Simulation summary

Q: What does r2SCAN, of the electrons alone, at long wavelengths give for PbLaBi3Nb2O11Te in P21?
A: The RI is 2.774 and the double refraction is 0.386.

Task: estimate the r²SCAN result for Sc2OsGa in P4/mmm.
Answer: incompressibility 121 GPa

Q: What does r2SCAN+rVV10 give for RbTl2HCl4 in Fmm2, no. 42?
A: The H–Cl nearest-neighbor distance is 1.56 Å, the Tl–Cl nearest-neighbor distance is 3.13 Å and the Rb–Cl nearest-neighbor distance is 3.17 Å.

Q: What does HSE give for Ra2GdBiO6 in R-3, no. 148?
A: The computed band gap is 3.48 eV.